{"formula": "CaSb₂SnO₆", "sg": "R3", "xc": "r2SCAN", "remark": "doubtful", "unit cell volume (hexagonal axes, 30 atoms) [Å³]": 493.9, "volume per atom [Å³]": 16.46}
{"formula": "MgHg2Te3", "sg": "P3m1", "xc": "GAM", "unit cell volume (6 atoms) [Å³]": 229.1}
{"formula": "V₂WC₂", "sg": "Cmc2₁", "xc": "PBEsol", "unit cell volume (Z = 4) [Å³]": 203.1}
{"formula": "Ca₂MnN₃", "sg": "Cmce", "xc": "r2SCAN", "unit cell volume [Å³]": 647.5, "number of atoms in the cell": 48}
{"formula": "CsCl-type ruthenium monosilicide", "xc": "PBEsol", "unit cell volume (Z = 1) [Å³]": 24.65}
{"formula": "MgCaO₂", "sg": "Pmmn", "xc": "MACE-MPA-0 (machine-learned potential)", "unit cell volume [Å³]": 95.20, "number of atoms in the cell": 8}
{"formula": "rock-salt hafnium(III) nitride", "sg": "Fm-3m", "xc": "r2SCAN", "unit cell volume (Z = 4) [Å³]": 91.83}
{"formula": "Rb₂Na₂ThO₄", "sg": "C2/m", "xc": "r²SCAN+D4", "unit cell volume (18 atoms) [Å³]": 349.0}
{"formula": "Nb₆InGa", "sg": "Pm-3", "xc": "PET-OMAD-S (machine-learned potential)", "unit cell volume [Å³]": 140.3, "number of formula units Z": 1}
{"formula": "HfZrTi2Si4", "sg": "Pm", "xc": "HISS+SOC", "unit cell volume (8 atoms) [Å³]": 125.8, "volume per atom [Å³]": 15.73}
{"formula": "Y₃Ni₂", "sg": "C2/m", "xc": "r2SCAN", "unit cell volume [Å³]": 454.0, "number of atoms in the cell": 20}
{"formula": "CaAs", "sg": "P6₃/mmc", "xc": "r²SCAN+rVV10", "unit cell volume [Å³]": 103.0, "number of formula units Z": 2}
{"formula": "Ta₂VGe₆", "sg": "C222", "xc": "r2SCAN", "unit cell volume (Z = 2) [Å³]": 279.9}
{"formula": "YNO4", "sg": "I41/amd", "xc": "r2SCAN", "unit cell volume (24 atoms) [Å³]": 258.5, "volume per atom [Å³]": 10.77}
{"formula": "HfZrSe₁₀", "sg": "Amm2", "xc": "r²SCAN+D3(BJ)", "unit cell volume [Å³]": 626.5, "number of formula units Z": 2}
{"formula": "SrZnAl₂As", "sg": "P3m1", "xc": "AM05", "unit cell volume (Z = 1) [Å³]": 114.2}
{"formula": "spinel Y2CdSe4", "sg": "Fd-3m", "xc": "r2SCAN", "unit cell volume [Å³]": 1616, "number of atoms in the cell": 56}
{"formula": "BaSrZn2", "sg": "P4/mmm", "xc": "PET-MAD-S 1.6 (machine-learned potential)", "unit cell volume [Å³]": 125.7, "number of formula units Z": 1, "volume per atom [Å³]": 31.43}
{"formula": "AgAl₅", "sg": "P-62m", "xc": "r2SCAN", "unit cell volume (Z = 1) [Å³]": 98.57}
{"formula": "Zr₆C₂B", "sg": "P-31m", "xc": "PBEsol", "unit cell volume [Å³]": 156.0, "number of atoms in the cell": 9}
{"formula": "Hf₂OsIn", "sg": "P4/mmm", "xc": "SG4", "unit cell volume [Å³]": 76.74, "number of atoms in the cell": 4, "volume per atom [Å³]": 19.18}
{"formula": "BeBr₂ (beryllium dibromide)", "sg": "Ibam", "xc": "MACE-MPA-0+D3(BJ) (machine-learned potential)", "unit cell volume (Z = 4) [Å³]": 322.1, "volume per atom [Å³]": 26.84}
{"formula": "TiO₂ (titanium(IV) oxide)", "sg": "P6₃/mmc", "xc": "rigid-ion Morse (force field)", "unit cell volume (12 atoms) [Å³]": 279.3}
{"formula": "Co₄Ni₃PtB₄", "sg": "Amm2", "xc": "PBEsol", "unit cell volume [Å³]": 213.4, "number of atoms in the cell": 24}
{"formula": "BaSrZr₂O₆", "sg": "Pmm2", "xc": "PBEsol", "unit cell volume (10 atoms) [Å³]": 144.4}
{"formula": "Lu₂IrIn", "sg": "Fm-3m", "xc": "r²SCAN+rVV10", "unit cell volume (16 atoms) [Å³]": 335.0, "volume per atom [Å³]": 20.94}
{"formula": "CsMnFeO6", "sg": "P-31c", "xc": "r2SCAN", "remark": "not the ground state", "unit cell volume [Å³]": 275.2, "number of atoms in the cell": 18, "volume per atom [Å³]": 15.29}
{"formula": "HgSc₂Se₂Te₂", "sg": "C2", "xc": "r²SCAN+rVV10", "unit cell volume [Å³]": 455.4, "number of atoms in the cell": 14}
{"formula": "Rb₂In₂SiGe₃O₁₂", "sg": "P1", "xc": "PBEsol", "unit cell volume [Å³]": 272.3, "number of formula units Z": 1}
{"formula": "Ca₂Ir₃Al", "sg": "R-3m", "xc": "r2SCAN", "unit cell volume (hexagonal axes) [Å³]": 319.7, "number of atoms in the cell": 18}
{"formula": "C₁₃H₁₁BF₂N₂O", "sg": "P-1", "xc": "r²SCAN+rVV10", "unit cell volume (Z = 2) [Å³]": 568.2}
{"formula": "SrZnInCdGa", "sg": "C2", "xc": "OFR2", "unit cell volume [Å³]": 230.5, "number of formula units Z": 2}